## La₄O₄S₂Se (Amm2)
r²SCAN results
√⟨u_a²⟩ of Se at 298 K: 0.110 Å
u_rms(Se) along b at 298 K: 0.092 Å
u_rms,∥c(Se, 298 K): 0.089 Å
√⟨u_a²⟩ of S at 298 K: 0.129 Å
u_rms(S) along b at 298 K: 0.093 Å
u_rms,∥c(S, 298 K): 0.097 Å

## cesium aluminum molybdate (P3̄m1), electrons as charge carriers
HSE06 with spin–orbit coupling results
maximum power factor divided by relaxation time at 300 K: 15 ×10¹⁰ W/(m K² s)
maximum power factor divided by relaxation time at 600 K: 19 ×10¹⁰ W/(m K² s)
maximum power factor divided by relaxation time at 900 K: 18 ×10¹⁰ W/(m K² s)

## Ge₂LaMnNi (I4̄m2)
r²SCAN results
shear modulus: 52.3 GPa
Young's modulus (Y): 134 GPa
transverse contraction ratio: 0.28
ρ: 7.18 g/cm3
modulus of hydrostatic compression: 99.8 GPa
elastic anisotropy (universal index): 0.15

## BaGeMgSe₄ (P2₁/m)
r2SCAN+rVV10 shifted to the HSE06 gap results
refractive index extrapolated to infinite wavelength: 2.42
electronic part of the relative permittivity (ε_el): 5.87
refractive index at 589 nm: 2.59
Δn(λ → ∞): 0.079
Δn(589 nm): 0.058
direct absorption onset at α = 1 μm⁻¹: 2.42 eV

## CdUO2(TeO3)2 (C2/m)
HSE06 results
theoretical energy band gap: 3.82 eV

## Fr2TlAlH6 (Fm-3m)
r²SCAN results
energy spacing of the two uppermost valence bands: 0.92 eV

## Ag₂CuZr (I4̄m2), lattice fixed to that of ZrAuAg₂
PBEsol results
ρ_0λ within the basal plane: 10.49 10⁻¹⁶ Ω m²
ρλ along the c-axis: 17.22 10⁻¹⁶ Ω m²

## Pd8Cu3 (C2/m)
r²SCAN results
N(E_F): 1.11 per eV per atom

## AlB₂GaInN₅ (Cm), -2.4% (001) biaxial strain
PBEsol+D3(BJ) results
theoretical energy band gap: 1.92 eV

## tricalcium silicate (P6₃mc), 600 K
r²SCAN results
lattice thermal conductivity along the a axis within a single 100 nm grain: 1.8 W/(m·K)
intragranular κ_lat along the b axis (grain size 100 nm): 1.8 W/(m·K)
κ_L along c in a single 100 nm grain: 1.9 W/(m·K)

## tetragonal bismuth chloride oxide (P4/nmm)
r2SCAN+rVV10 results
remark: without LO-TO splitting
highest phonon wavenumber at q = 0 (without LO–TO splitting): 487 cm^-1

## rutile SnO2 (P42/mnm), Ga on Sn's site next to N on O's site
HSE06 results
remark: shallow levels aren't counted
lowest stable charge state: -1 e